{"compound": "AgInTeS4", "space_group": "#74", "system": "conduction electrons", "method": "HSE06 + SOC", "S at carrier concentration 1e+18 cm⁻³ and T = 300 K [μV/K]": -406, "S at carrier concentration 1e+19 cm⁻³ and T = 300 K [μV/K]": -216, "S at carrier concentration 1e+20 cm⁻³ and T = 300 K [μV/K]": -74, "S at carrier concentration 1e+21 cm⁻³ and T = 300 K [μV/K]": -19}
{"compound": "alpha-silver gallate", "system": "holes", "method": "r2SCAN + SOC", "remark": "The undoped crystal's own electrons and holes change the coefficient by 10 μV/K or more up to 10¹⁸ per cm³ at 900 K, and the second set's often at heavier doping and lower temperature too. Those values hang on the gap, and on giving electrons and holes the same relaxation time. r2SCAN usually makes a gap too narrow. HSE06 gives these bands a gap of 2.01 eV", "S at carrier concentration 1e+18 cm⁻³ and T = 300 K [μV/K]": 696, "S at carrier concentration 1e+19 cm⁻³ and T = 300 K [μV/K]": 498, "S at carrier concentration 1e+20 cm⁻³ and T = 300 K [μV/K]": 302, "S at carrier concentration 1e+21 cm⁻³ and T = 300 K [μV/K]": 130}
{"compound": "β-MoO3", "space_group": "P21/c", "system": "holes", "method": "r2SCAN + SOC", "S at carrier concentration 1e+18 cm⁻³ and T = 300 K [μV/K]": 759, "S at carrier concentration 1e+19 cm⁻³ and T = 300 K [μV/K]": 561, "S at carrier concentration 1e+20 cm⁻³ and T = 300 K [μV/K]": 363, "S at carrier concentration 1e+21 cm⁻³ and T = 300 K [μV/K]": 170}
{"compound": "BaSr2As2", "space_group": "#164", "system": "conduction electrons", "method": "r2SCAN + SOC", "S at carrier concentration 1e+18 cm⁻³ and T = 300 K [μV/K]": -551, "S at carrier concentration 1e+19 cm⁻³ and T = 300 K [μV/K]": -355, "S at carrier concentration 1e+20 cm⁻³ and T = 300 K [μV/K]": -172, "S at carrier concentration 1e+21 cm⁻³ and T = 300 K [μV/K]": -59}
{"compound": "HgCd2Se2S", "space_group": "#36", "system": "holes", "method": "r2SCAN + SOC", "remark": "The undoped crystal's own electrons and holes change the coefficient by 10 μV/K or more up to 10¹⁸ per cm³ at 600 K and up to 10¹⁹ at 900 K, and the second set's often at heavier doping and lower temperature too. Those values, of which some even have their sign reversed, hang on the gap, and on giving electrons and holes the same relaxation time. r2SCAN usually makes a gap too narrow. HSE06 gives these bands a gap of 1.11 eV", "S at carrier concentration 1e+18 cm⁻³ and T = 300 K [μV/K]": 510, "S at carrier concentration 1e+19 cm⁻³ and T = 300 K [μV/K]": 316, "S at carrier concentration 1e+20 cm⁻³ and T = 300 K [μV/K]": 145, "S at carrier concentration 1e+21 cm⁻³ and T = 300 K [μV/K]": 58}
{"compound": "Ba2LaSbO6", "space_group": "#12", "system": "holes", "method": "r2SCAN + SOC", "remark": "The holes are so heavy that they may hop rather than move in bands, which the calculation assumes", "S at carrier concentration 1e+18 cm⁻³ and T = 300 K [μV/K]": 801, "S at carrier concentration 1e+19 cm⁻³ and T = 300 K [μV/K]": 603, "S at carrier concentration 1e+20 cm⁻³ and T = 300 K [μV/K]": 404, "S at carrier concentration 1e+21 cm⁻³ and T = 300 K [μV/K]": 204}
{"compound": "Ag2CdGeTe2Se2", "space_group": "#42", "system": "conduction electrons", "method": "HSE06 + SOC", "S at carrier concentration 1e+18 cm⁻³ and T = 300 K [μV/K]": -180, "S at carrier concentration 1e+19 cm⁻³ and T = 300 K [μV/K]": -63, "S at carrier concentration 1e+20 cm⁻³ and T = 300 K [μV/K]": -40}
{"compound": "MgInGaSe4", "space_group": "I-4", "system": "holes", "method": "r2SCAN + SOC", "S at carrier concentration 1e+18 cm⁻³ and T = 300 K [μV/K]": 610, "S at carrier concentration 1e+19 cm⁻³ and T = 300 K [μV/K]": 413, "S at carrier concentration 1e+20 cm⁻³ and T = 300 K [μV/K]": 224, "S at carrier concentration 1e+21 cm⁻³ and T = 300 K [μV/K]": 83}
{"compound": "NaCl-type holmium monophosphide", "system": "conduction electrons", "method": "r2SCAN + SOC", "remark": "The undoped crystal's own electrons and holes change the coefficient by 10 μV/K or more up to 10²⁰ per cm³ at 300 K, up to 10²⁰ at 600 K and up to 10²¹ at 900 K, and the second set's often at heavier doping and lower temperature too. Those values hang on the overlap, and on giving electrons and holes the same relaxation time. r2SCAN can close a real gap. In the DFT code and without spin-orbit coupling, HSE06 gives these bands no gap", "S at carrier concentration 1e+18 cm⁻³ and T = 300 K [μV/K]": -5, "S at carrier concentration 1e+19 cm⁻³ and T = 300 K [μV/K]": -5, "S at carrier concentration 1e+20 cm⁻³ and T = 300 K [μV/K]": -6, "S at carrier concentration 1e+21 cm⁻³ and T = 300 K [μV/K]": -13}
{"compound": "BaSr2Ti2O7", "space_group": "#139", "system": "conduction electrons", "method": "HSE06 + SOC", "S at carrier concentration 1e+18 cm⁻³ and T = 300 K [μV/K]": -526, "S at carrier concentration 1e+19 cm⁻³ and T = 300 K [μV/K]": -329, "S at carrier concentration 1e+20 cm⁻³ and T = 300 K [μV/K]": -147, "S at carrier concentration 1e+21 cm⁻³ and T = 300 K [μV/K]": -26}
{"compound": "SrTaF7", "space_group": "#11", "system": "holes", "method": "HSE06 + SOC", "remark": "The holes are so heavy that they may hop rather than move in bands, which the calculation assumes", "S at carrier concentration 1e+18 cm⁻³ and T = 300 K [μV/K]": 701, "S at carrier concentration 1e+19 cm⁻³ and T = 300 K [μV/K]": 503, "S at carrier concentration 1e+20 cm⁻³ and T = 300 K [μV/K]": 308, "S at carrier concentration 1e+21 cm⁻³ and T = 300 K [μV/K]": 142}
{"compound": "anti-Ruddlesden-Popper Ca4Sb2O", "system": "holes", "method": "r2SCAN + SOC", "S at carrier concentration 1e+18 cm⁻³ and T = 300 K [μV/K]": 429, "S at carrier concentration 1e+19 cm⁻³ and T = 300 K [μV/K]": 237, "S at carrier concentration 1e+20 cm⁻³ and T = 300 K [μV/K]": 85, "S at carrier concentration 1e+21 cm⁻³ and T = 300 K [μV/K]": 23}
{"compound": "Ba4Nb2TeO12", "space_group": "#160", "system": "holes", "method": "r2SCAN + SOC", "remark": "The holes are so heavy that they may hop rather than move in bands, which the calculation assumes", "S at carrier concentration 1e+18 cm⁻³ and T = 300 K [μV/K]": 798, "S at carrier concentration 1e+19 cm⁻³ and T = 300 K [μV/K]": 599, "S at carrier concentration 1e+20 cm⁻³ and T = 300 K [μV/K]": 401, "S at carrier concentration 1e+21 cm⁻³ and T = 300 K [μV/K]": 202}
{"compound": "HgZnSe2", "space_group": "#8", "system": "conduction electrons", "method": "HSE06 + SOC", "S at carrier concentration 1e+18 cm⁻³ and T = 300 K [μV/K]": -179, "S at carrier concentration 1e+19 cm⁻³ and T = 300 K [μV/K]": -57}
{"compound": "RbAu3Se2", "space_group": "P-3m1", "system": "electrons", "method": "HSE06 + SOC", "S at carrier concentration 1e+18 cm⁻³ and T = 300 K [μV/K]": -435, "S at carrier concentration 1e+19 cm⁻³ and T = 300 K [μV/K]": -240, "S at carrier concentration 1e+20 cm⁻³ and T = 300 K [μV/K]": -74, "S at carrier concentration 1e+21 cm⁻³ and T = 300 K [μV/K]": -37}
{"compound": "C2H6BaN8O4", "space_group": "C2/c", "system": "holes", "method": "r2SCAN + SOC", "remark": "The holes are so heavy that they may hop rather than move in bands, which the calculation assumes", "S at carrier concentration 1e+18 cm⁻³ and T = 300 K [μV/K]": 712, "S at carrier concentration 1e+19 cm⁻³ and T = 300 K [μV/K]": 513, "S at carrier concentration 1e+20 cm⁻³ and T = 300 K [μV/K]": 316, "S at carrier concentration 1e+21 cm⁻³ and T = 300 K [μV/K]": 130}
{"compound": "fluorite-type barium dichloride", "system": "conduction electrons", "method": "r2SCAN + SOC", "S at carrier concentration 1e+18 cm⁻³ and T = 300 K [μV/K]": -585, "S at carrier concentration 1e+19 cm⁻³ and T = 300 K [μV/K]": -388, "S at carrier concentration 1e+20 cm⁻³ and T = 300 K [μV/K]": -199, "S at carrier concentration 1e+21 cm⁻³ and T = 300 K [μV/K]": -66}
{"compound": "barium dioxide", "space_group": "#64", "system": "conduction electrons", "method": "HSE06 + SOC", "S at carrier concentration 1e+18 cm⁻³ and T = 300 K [μV/K]": -644, "S at carrier concentration 1e+19 cm⁻³ and T = 300 K [μV/K]": -446, "S at carrier concentration 1e+20 cm⁻³ and T = 300 K [μV/K]": -255, "S at carrier concentration 1e+21 cm⁻³ and T = 300 K [μV/K]": -101}
{"compound": "scandium carbodiimide", "space_group": "#12", "system": "conduction electrons", "method": "r2SCAN + SOC", "S at carrier concentration 1e+18 cm⁻³ and T = 300 K [μV/K]": -604, "S at carrier concentration 1e+19 cm⁻³ and T = 300 K [μV/K]": -406, "S at carrier concentration 1e+20 cm⁻³ and T = 300 K [μV/K]": -208, "S at carrier concentration 1e+21 cm⁻³ and T = 300 K [μV/K]": -42}
{"compound": "HfGeTe", "space_group": "#129", "system": "conduction electrons", "method": "r2SCAN + SOC", "remark": "The undoped crystal's own electrons and holes change the coefficient by 10 μV/K or more up to 10²¹ per cm³ at 300 K, up to 10²¹ at 600 K and up to 10²¹ at 900 K, and the second set's often at heavier doping and lower temperature too. Those values, of which some even have their sign reversed, hang on the overlap, and on giving electrons and holes the same relaxation time. r2SCAN can close a real gap. HSE06 gives these bands no gap", "S at carrier concentration 1e+21 cm⁻³ and T = 300 K [μV/K]": 2}
{"compound": "Ca3BN3", "space_group": "#123", "system": "conduction electrons", "method": "HSE06 + SOC", "S at carrier concentration 1e+18 cm⁻³ and T = 300 K [μV/K]": -377, "S at carrier concentration 1e+19 cm⁻³ and T = 300 K [μV/K]": -189, "S at carrier concentration 1e+20 cm⁻³ and T = 300 K [μV/K]": -57}
{"compound": "tetragonal potassium antimony hexafluoride", "space_group": "#132", "system": "conduction electrons", "method": "HSE06 + SOC", "S at carrier concentration 1e+18 cm⁻³ and T = 300 K [μV/K]": -471, "S at carrier concentration 1e+19 cm⁻³ and T = 300 K [μV/K]": -276, "S at carrier concentration 1e+20 cm⁻³ and T = 300 K [μV/K]": -108}
{"compound": "Sr10(PO4)6S", "space_group": "P-3", "system": "electrons", "method": "r2SCAN + SOC", "S at carrier concentration 1e+18 cm⁻³ and T = 300 K [μV/K]": -479, "S at carrier concentration 1e+19 cm⁻³ and T = 300 K [μV/K]": -284, "S at carrier concentration 1e+20 cm⁻³ and T = 300 K [μV/K]": -118, "S at carrier concentration 1e+21 cm⁻³ and T = 300 K [μV/K]": -29}
{"compound": "Sr3B2N4", "space_group": "Pm-3m", "system": "holes", "method": "r2SCAN + SOC", "S at carrier concentration 1e+18 cm⁻³ and T = 300 K [μV/K]": 571, "S at carrier concentration 1e+19 cm⁻³ and T = 300 K [μV/K]": 374, "S at carrier concentration 1e+20 cm⁻³ and T = 300 K [μV/K]": 190, "S at carrier concentration 1e+21 cm⁻³ and T = 300 K [μV/K]": 58}
{"compound": "lanthanum(III) sulfide", "space_group": "#62", "system": "conduction electrons", "method": "HSE06 + SOC", "S at carrier concentration 1e+18 cm⁻³ and T = 300 K [μV/K]": -388, "S at carrier concentration 1e+19 cm⁻³ and T = 300 K [μV/K]": -198, "S at carrier concentration 1e+20 cm⁻³ and T = 300 K [μV/K]": -62}
{"compound": "barium gallate", "space_group": "#36", "system": "conduction electrons", "method": "HSE06 + SOC", "S at carrier concentration 1e+18 cm⁻³ and T = 300 K [μV/K]": -367, "S at carrier concentration 1e+19 cm⁻³ and T = 300 K [μV/K]": -180, "S at carrier concentration 1e+20 cm⁻³ and T = 300 K [μV/K]": -52}
{"compound": "Ca2Bi", "space_group": "#139", "system": "holes", "method": "r2SCAN + SOC", "remark": "The undoped crystal's own electrons and holes change the coefficient by 10 μV/K or more up to 10¹⁹ per cm³ at 300 K, up to 10²⁰ at 600 K and up to 10²¹ at 900 K, and the second set's often at heavier doping and lower temperature too. Those values, of which some even have their sign reversed, hang on the gap, and on giving electrons and holes the same relaxation time. r2SCAN usually makes a gap too narrow. HSE06 gives these bands a gap of 0.44 eV", "S at carrier concentration 1e+18 cm⁻³ and T = 300 K [μV/K]": -49, "S at carrier concentration 1e+19 cm⁻³ and T = 300 K [μV/K]": 168, "S at carrier concentration 1e+20 cm⁻³ and T = 300 K [μV/K]": 231, "S at carrier concentration 1e+21 cm⁻³ and T = 300 K [μV/K]": 77}
{"compound": "hafnium zirconate", "space_group": "#65", "system": "conduction electrons", "method": "r2SCAN + SOC", "S at carrier concentration 1e+18 cm⁻³ and T = 300 K [μV/K]": -611, "S at carrier concentration 1e+19 cm⁻³ and T = 300 K [μV/K]": -413, "S at carrier concentration 1e+20 cm⁻³ and T = 300 K [μV/K]": -222, "S at carrier concentration 1e+21 cm⁻³ and T = 300 K [μV/K]": -71}
{"compound": "elpasolite Na2LiAlH6", "system": "conduction electrons", "method": "r2SCAN + SOC", "S at carrier concentration 1e+18 cm⁻³ and T = 300 K [μV/K]": -546, "S at carrier concentration 1e+19 cm⁻³ and T = 300 K [μV/K]": -353, "S at carrier concentration 1e+20 cm⁻³ and T = 300 K [μV/K]": -182, "S at carrier concentration 1e+21 cm⁻³ and T = 300 K [μV/K]": -68}
{"compound": "Lu2CCl2", "space_group": "#166", "system": "conduction electrons", "method": "HSE06 + SOC", "S at carrier concentration 1e+18 cm⁻³ and T = 300 K [μV/K]": -603, "S at carrier concentration 1e+19 cm⁻³ and T = 300 K [μV/K]": -404, "S at carrier concentration 1e+20 cm⁻³ and T = 300 K [μV/K]": -208, "S at carrier concentration 1e+21 cm⁻³ and T = 300 K [μV/K]": -43}
{"compound": "CaAgVO4", "space_group": "Pnma", "system": "electrons", "method": "HSE06 + SOC", "S at carrier concentration 1e+18 cm⁻³ and T = 300 K [μV/K]": -588, "S at carrier concentration 1e+19 cm⁻³ and T = 300 K [μV/K]": -390, "S at carrier concentration 1e+20 cm⁻³ and T = 300 K [μV/K]": -200, "S at carrier concentration 1e+21 cm⁻³ and T = 300 K [μV/K]": -55}
{"compound": "Sc2TiO5", "space_group": "Cmc21", "system": "electrons", "method": "HSE06 + SOC", "S at carrier concentration 1e+18 cm⁻³ and T = 300 K [μV/K]": -712, "S at carrier concentration 1e+19 cm⁻³ and T = 300 K [μV/K]": -514, "S at carrier concentration 1e+20 cm⁻³ and T = 300 K [μV/K]": -317, "S at carrier concentration 1e+21 cm⁻³ and T = 300 K [μV/K]": -134}